First-principles data

We ran r2SCAN on Cu2 Hf1 In1 [Fm-3m] and found that its magnetization M is 0.00 μB/atom. When Ba3 O1 Sb1 [Pm-3m] is calculated with r²SCAN+rVV10, the DOS(EF) (with SOC) is 0.51 per eV per atom. When K2TcI2Br4 [C2/m] is calculated with r²SCAN+rVV10, the avg. spin mag. moment per Tc (own + induced) is 3 μB. When Ba1 Gd1 Li1 S3 [C2/m] is calculated with r2SCAN, the magnetization M is 0.00 μB/atom. We ran HSE06 on SrPb3S4 [R-3m] (+0.5% uniaxial strain along [1-100]) and found that its theoretical smallest direct gap is 1.460 eV, its elastic strain energy is 0.141 meV per atom and its uniaxial stress (+ tensile, − compressive) is 0.338 GPa. We ran r2SCAN on Al1 Hf1 Ni4 [F-43m] and found that its imaginary part of the interband dielectric function at 3 eV is 18 and its imaginary part of the interband dielectric function at 5 eV is 12. We ran r²SCAN+rVV10 on Co1 Mn1 Rb2 S4 [Fddd] and found that its nearest-neighbour bond length d(Co–S) is 2.21 angstrom, its nearest-neighbour bond length d(Mn–S) is 2.22 angstrom and its nearest-neighbour bond length d(Rb–S) is 3.38 angstrom. We ran r²SCAN+rVV10 on Ra3Si4P6 [P21/m] and found that its average Bader charge of Ra is 1.42 e, its average Bader charge of Si is 1.48 e and its average Bader charge of P is -1.70 e. When the point defect S_O in cubic Y2O3 is calculated with r²SCAN with HSE06 band edges (remark: further charges may be stable), the (4+/2+) thermodynamic transition level above the valence band edge is 0.93 eV, the (4+/2+) thermodynamic transition level below the conduction band edge is 4.72 eV, the (2+/0) thermodynamic transition level above the valence band edge is 1.67 eV and the (2+/0) thermodynamic transition level below the conduction band edge is 3.98 eV. When tetragonal KBH4 is calculated with r2SCAN, the theoretical Eg^dir is 6.57 eV. When Cu2HgGeSe3S [Cm] is calculated with r2SCAN, the second-order elastic constant C11 is 106 GPa, the second-order elastic constant C12 is 35.1 GPa, the second-order elastic constant C13 is 56.1 GPa, the second-order elastic constant C22 is 113 GPa, the second-order elastic constant C23 is 55.4 GPa and the second-order elastic constant C33 is 82.8 GPa. When Ba6Pt2AuBr3 [C2/m] is calculated with HSE06, the theoretical energy band gap is 0.00 eV. We ran r²SCAN+rVV10 on Pb1 Te2 [Pa-3] and found that its magnetization M is 0.00 μB/atom. When Li1 Na1 Te2 Zn1 [P3m1] is calculated with PET-MAD-S 1.6 (machine-learned potential), the incompressibility is 27 GPa. We ran r²SCAN+rVV10 on Ag1 Br4 Li1 Sn1 [Imma] and found that its me* (DOS) is 1.0 m0, its CB effective density of states at 300 K is 2.6e+19 cm^-3, its gap to the next-higher conduction band is 0.07 eV, its effective mass (holes) is 1.9 m0, its valence band DOS mass is 4.0 m0 and its valence-band effective DOS at 300 K is 2e+20 cm^-3. When Pn-3m SiC2N4(111) on Pnma Sr2Ge(010) is calculated with r²SCAN+rVV10 with HSE06 band edges, the valence band offset Ev(SiC2N4) − Ev(Sr2Ge) is -3.63 eV and the conduction band offset Ec(SiC2N4) − Ec(Sr2Ge) is 1.15 eV.